Computed values

crystal  space group  system  functional  remark  result  experiment
Cu<sub>2</sub>GeMgTe<sub>4</sub>  No. 121  Sb at the Ge position, growth conditions most conducive to defect formation  r2SCAN+rVV10 with HSE06 band edges  -  formation energy in the +1 charge state with the Fermi level at the valence band maximum 0.52 eV; formation energy in the 0 charge state with the Fermi level at the valence band maximum 1.00 eV; formation energy in the -1 charge state with the Fermi level at the valence band maximum 1.89 eV  -
O<sub>7</sub>RuSnSr<sub>3</sub>  No. 107  -  DFT (r2SCAN)  -  Sn 5s PDOS per atom integrated over occupied states 0.5; centre of gravity of the occupied Sn 5s states with respect to the Fermi energy -8.52 eV; Sn 5p PDOS per atom integrated over occupied states 0.9; centre of gravity of the occupied Sn 5p states with respect to the Fermi energy -5.73 eV; Ru 4d PDOS per atom integrated over occupied states 5.9; centre of gravity of the occupied Ru 4d states with respect to the Fermi energy -4.07 eV  -
pyrite-type As<sub>2</sub>Pd  -  free carriers (electrons)  HSE06 + SOC  -  maximum PF/τ at room temperature 7.2 ×10¹⁰ W/(m K² s); maximum PF/τ at 600 K 17 ×10¹⁰ W/(m K² s); maximum PF/τ at 900 K 21 ×10¹⁰ W/(m K² s)  -
I41/amd In2S3(001) on P63mc ZnO(11-20)  -  -  r2SCAN+rVV10  -  W<sub>sep</sub> 1.31 J m-2; minimum atom–atom distance between film and substrate 2.14 Å; interface dipole barrier -0.300 eV  -
face-centered cubic La(111) slab  -  -  DFT (r2SCAN)  -  work function Φ 3.23 eV  La (P63/mmc): work function 3.3 eV (value at 0 K)
AmCl<sub>6</sub>Cs<sub>2</sub>Na elpasolite  -  -  r2SCAN+rVV10 shifted to the HSE06 gap  -  direct absorption onset at α = 10 μm⁻¹ 6.74 eV; coefficient of direct absorption for 589 nm light 0.00 per μm; ideal solar cell efficiency η (thickness L = 0.5 μm, direct absorption) 1.4 %  -
Al<sub>2</sub>Ba<sub>3</sub>F<sub>12</sub>  No. 58  S at the F position, 4g (0.04, 0.86, 0), in the defect's most favourable growth limit  r2SCAN with HSE06 band edges  further charges may be stable  midgap formation energy 1.95 eV  -
Br<sub>6</sub>CsNpRb  No. 163  -  r2SCAN+rVV10  -  energy above the ground-state hull 74 meV atom⁻¹; cohesive energy (E<sub>coh</sub>) 3.55 eV/atom; calculated density 4.17 g/cc; formation energy E<sub>f</sub> calculated with spin–orbit coupling (SOC) -1.828 eV/atom  -
Mo<sub>3</sub>S<sub>3</sub>Se<sub>2</sub>Te  No. 156  -  PET-OMAD-S+D3(BJ) (machine-learned potential)  -  lowest optical phonon frequency at Γ (imaginary shown as negative) 29.01 cm^-1  -
CdSb<sub>2</sub>  No. 98  600 K  r2SCAN+rVV10  -  lattice thermal conductivity κ<sub>L</sub> of an individual 100 nm crystallite along the a axis 0.49 W/m-K; lattice thermal conductivity along the b axis within a single 100 nm grain 0.49 W/m-K; lattice thermal conductivity along the c axis within a single 100 nm grain 1.0 W/m-K  -
TlLuMnSe<sub>3</sub>  Cmcm, No. 63  -  hybrid DFT (HSE06)  -  computed bandgap 2.43 eV  -
Sc2ZrPd3  P4/mmm  (110) surface, 6.8 Å film  optB88-vdW  -  work function Φ 3.31 eV  -
ordered Mg<sub>0.8</sub>Cd<sub>0.2</sub>S  No. 166  -  Slack's formula on r2SCAN's elastic constants  -  κ<sub>L</sub> (Slack, 300 K) 13.1 W/m-K  -
Sc2Ni3Al  P63/mmc  -  DFT (r2SCAN)  -  CIELAB lightness 82; a* value 0.00; CIELAB yellow-blue coordinate b* 5; colour coordinate C* (CIELAB) 5  -
Ga<sub>20</sub>Pd<sub>11</sub>U<sub>4</sub>  No. 12  -  DFT (r2SCAN)  -  Pd–Ga nearest-neighbor distance 2.48 Å; U–Ga nearest-neighbor distance 2.99 Å  -
NbNOF6  P42cm  -  r2SCAN+rVV10  -  formation enthalpy -2.46 eV/atom  -